DFT results

At the DFT-r2SCAN level, Ca$_{2}$Pt$_{2}$Sn [Immm] shows a unit-cell volume of 225.9 Å³ and a number of atoms in the cell of 10.
According to MACE-MPA-0 (machine-learned potential), V$_{3}$S$_{4}$ (trivanadium tetrasulfide) [C2/m] has a unit-cell volume (14 atoms) of 214.4 Å³.
At the r2SCAN+rVV10 level, MgPdTe [F-43m] shows a unit-cell volume of 254.4 Å³ and a number of formula units Z of 4.
According to r2SCAN+rVV10, TiTaF [Cm] has a unit-cell volume of 175.8 Å³, a number of atoms in the cell of 12 and a volume per atom of 14.65 Å³.
At the DFT-PBEsol level, Ag$_{3}$PS$_{3}$ [R3c] shows a unit-cell volume (hexagonal axes) of 840.5 Å³ and a number of formula units Z of 6.
At the MACE-MPA-0 (machine-learned potential) level, YRh$_{4}$Ga$_{2}$Al [R-3m] shows a unit-cell volume (hexagonal axes) of 368.2 Å³ and a number of atoms in the cell of 24.
According to DFT-r2SCAN, Rb3BAs2 [C2/c] has a unit-cell volume (Z = 4) of 836.9 Å³.
According to HISS, MnHfBr$_{6}$ [R-3] has a unit-cell volume (hexagonal axes) of 700.7 Å³ and a number of atoms in the cell of 24.